DFT results

Calculations on KTlCu2Br2Cl2 (space group C2) with LDA yield a cell volume V (Z = 2) of 403.5 Å³ and a volume per atom of 25.22 Å³.

Calculations on ordered Ga0.5Al0.5N (space group No. 156) with GGA-PBEsol yield a cell volume V (12 atoms) of 131.0 Å³.

Calculations on Be2CdZn2Te5 (space group No. 160) with GGA-PBEsol yield a cell volume V (hexagonal axes, 30 atoms) of 800.0 Å³ and a volume per atom of 26.67 Å³.

With PBE+U, we obtain for Ag2Fe2Si2O7 (space group No. 40) a cell volume V (Z = 4) of 711.9 Å³ and a volume per atom of 13.69 Å³.

Calculations on InGa2Al3P6 (space group No. 156) with HSE06 yield a cell volume V of 255.6 Å³ and a number of atoms in the cell of 12.

With r2SCAN+rVV10, we obtain for PdPt2Se6 (space group No. 148) a cell volume V (hexagonal axes, 27 atoms) of 554.7 Å³ and a volume per atom of 20.54 Å³.

Calculations on Al3B2P5 (space group I-4m2) with GGA-PBEsol yield a cell volume V (Z = 2) of 331.3 Å³.

With AM05, we obtain for Ti6PtAl (space group No. 200) a cell volume V of 125.8 Å³, a number of atoms in the cell of 8 and a volume per atom of 15.73 Å³.

Calculations on SnSiO4 (space group P21) with rigid-ion Morse (force field) (remark: doubtful: it relaxed to a cell whose proportions differ from the given one's by over 8%) yield a cell volume V of 174.2 Å³ and a number of formula units Z of 2.

Calculations on Cd6Se4TeS (space group C222) with Stillinger-Weber (force field) yield a cell volume V (Z = 2) of 676.0 Å³.

With RPBE, we obtain for rhombohedral titanium trifluoride (space group No. 167) a cell volume V (hexagonal axes, 24 atoms) of 380.6 Å³ and a volume per atom of 15.86 Å³.

Calculations on Sr2NiHfO6 (space group No. 225) with r2SCAN+U yield a cell volume V of 478.4 Å³ and a number of atoms in the cell of 40.

Calculations on Ba2Sn3O8 (space group P63mc) with r²SCAN yield a cell volume V of 438.1 Å³ and a number of formula units Z of 2.

With r2SCAN+rVV10, we obtain for RbK3Cu2P2 (space group Pm) a cell volume V of 209.7 Å³, a number of formula units Z of 1 and a volume per atom of 26.21 Å³.

Calculations on antifluorite rubidium selenide with WC yield a cell volume V (Z = 4) of 502.8 Å³.

Calculations on Ti4TaNb2Al9 (space group No. 47) with PET-OMat-S (machine-learned potential) yield a cell volume V of 262.2 Å³ and a number of formula units Z of 1.